First-principles data

PBEsol run on Ir4Pt2Al3Co3 [I4/mmm] (remark: another spin order may be lower) finished: net magnetic moment per formula unit = 4.59 μB
WC run on orthorhombic Fe₂PtPdNi₄ [Pmmm, No. 47] (remark: another spin order may be lower) finished: total spin moment = 9.34 μB per formula unit
r²SCAN run on cubic NaPaO₃ [Pm3̄m, No. 221] finished: total magnetic moment = 0.00 μB/formula unit
LDA run on tetragonal Ir₃Co₄Pt [P4mm, No. 99] (remark: another spin order may be lower) finished: total magnetic moment = 5.07 μB/formula unit
r²SCAN run on orthorhombic Sr₂Ca₃CdO₆ [Fddd, No. 70] finished: total spin moment = 0.00 μB per formula unit
r²SCAN run on NaNiZrO4 [Imma] (remark: another spin order may be lower) finished: total magnetic moment per formula unit = 1.00 μB
PBEsol run on K2Nb2Si3O12 [P213] finished: total spin moment = 0.00 μB/formula unit
r2SCANh run on tetragonal Ag₇CuZn₁₆Ga₈S₃₂ [I4̄2m, No. 121] finished: total magnetic moment = 0.00 μB/formula unit
r²SCAN run on trigonal Th₂Sb₂N [P3̄m1, No. 164] finished: total spin moment = 0.00 μB per formula unit
r²SCAN run on CoNiAl2 [P4/mmm] finished: total magnetic moment = 1.03 μB/formula unit
RPBE run on orthorhombic BaEu₂ZnO₅ [Pnma, No. 62] finished: total spin moment = 12.00 μB per formula unit
LDA run on monoclinic Fe₃Co₄Pd [Pm, No. 6] (remark: another spin order may be lower) finished: magnetic moment per formula unit = 14.77 μB
r2SCAN+rVV10 run on monoclinic Cs₂VO₃F [Cm, No. 8] finished: total spin moment per formula unit = 0.00 μB
r2SCAN+U run on triclinic CuFe₂(AsO₄)₂(OH)₂ [P1̄, No. 2] finished: magnetic moment per formula unit = 0.00 μB
HSE06 run on trigonal IrCo₄Ag [P3m1, No. 156] (remark: another spin order may be lower) finished: net moment per formula unit = 8.62 μB
r2SCAN+U+rVV10 run on CrSn2O6 [P21212] (remark: the magnetic order is undecided) finished: magnetic moment per formula unit = 2.00 μB
r²SCAN run on Ni2BeSi [Imma] finished: total magnetic moment per formula unit = 0.00 μB
r²SCAN run on CaGe2B6 [R3m] finished: net moment = 0.00 μB per formula unit
r²SCAN run on rhombohedral Sr₂Ca(PO₄)₂ [R3̄m, No. 166] finished: total magnetic moment per formula unit = 0.00 μB
PBE run on Ba2TiFeO6 [P4/mmm] finished: net magnetic moment = 3.41 μB/formula unit
r²SCAN run on CsCl-type EuCd finished: magnetic moment = 0.00 μB per formula unit
r2SCAN+rVV10 run on GeS2 [Pa-3] finished: net magnetic moment = 0.00 μB per formula unit
r2SCAN+rVV10 run on orthorhombic Cs₃BN₂ [Immm, No. 71] finished: magnetic moment = 0.00 μB per formula unit
r2SCAN+rVV10 run on AgMn2GaSe4 [Pmn21] finished: magnetic moment = 0.00 μB/formula unit